DFT results

C12H8CdN8S2 [P-1], neutral C vacancy, site 2i at 0.46 0.51 0.35, C-rich by r²SCAN+rVV10 → net magnetic moment change Δμ 0.0 Bohr magnetons
Ti8PdAu3 [P4/mmm] by r²SCAN → ρλ along the worst axis 27.4 ×10⁻¹⁶ Ω m²
CdAs2 (cadmium diarsenide) [P-3m1] by r²SCAN+D4 → calculated Eg 0.0 eV; vs observed: CdAs2 (I4122): band gap 1.0 eV (approximate value, crystalline)
ZnSn2F6 [P21/c] by r²SCAN shifted to the HSE06 gap → n (E ∥ b, λ = 589 nm) 1.66, refractive index n for 589 nm light polarised at 5° to the c axis 1.67, RI at 589 nm (almost normal to the bc plane) 1.68
cubic yttrium oxide [Ia-3], Hf-vacancy pair (Hf_Y–V_Y) by HSE (remark: the host may rearrange around Hf_Y–v_Y(+1)) → transition level ε(+1/-2) measured from the VBM 1.55 eV, transition level ε(+1/-2) measured down from the CBM 4.11 eV
tetragonal tantalum arsenide (001)/tetragonal Bi2OS2 (001) interface by r²SCAN+rVV10 → minimum distance across the interface d_min 2.39 Å
CrP (chromium phosphide) [P-6m2] by r²SCAN → EFG tensor eigenvalue Vzz for Cr -0.19 ×10²¹ V/m², chromium electric field gradient (EFG) asymmetry parameter 0.00, magnitude of CQ(Cr) 0.672 MHz, highest NQR transition frequency for Cr 0.336 MHz, EFG tensor eigenvalue Vzz for P -0.48 ×10²¹ V/m², phosphorus electric field gradient (EFG) asymmetry parameter 0.00
Ba2FeWO6 [Immm] by r²SCAN+U → average spin moment ms per Fe site including the moments it induces 4 Bohr magnetons
Ni8Rh6Zn [P-1] by r²SCAN → density of states at the Fermi level 0.97 per eV per atom
Cs2ZrAs2O6 [P-3m1] by r²SCAN → As 4p electron count per atom (filled states) 1.8, arsenic 4p band centre (filled states only, valence band top at zero) -3.89 eV, O 2p electron count per atom (filled states) 5.0, oxygen 2p band centre (filled states only, valence band top at zero) -3.00 eV
Ra3SrSn2O6 [P-3m1] by r²SCAN → formation energy from the elements -2.4 eV/atom
C7H3ClN2O2 [P-1], P = 4.5 GPa by evGW0@r²SCAN → calculated direct band gap 5.313 eV
MgCdZn2S4 [P-42m], -2% biaxial strain in the (001) plane by HSE → lowest optical-branch frequency at the BZ center (negative for an imaginary mode) 71.26 cm⁻¹
NiAgAu2 [P4/mmm] by r²SCAN → absorptive part of the interband relative permittivity at 3 eV 9.1, absorptive part of the interband relative permittivity at 5 eV 5.0
MnIr3 [Pmmm] by r²SCAN → mean net atomic charge of Mn from Bader analysis 0.91 e, mean net atomic charge of Ir from Bader analysis -0.30 e
titanium dioxide (110) [P42/mnm] with a hexagonal aluminum nitride (10-10) overlayer by r²SCAN+rVV10 with HSE06 band edges → valence band step from TiO2 to AlN 1.06 eV, conduction band step from TiO2 to AlN 3.33 eV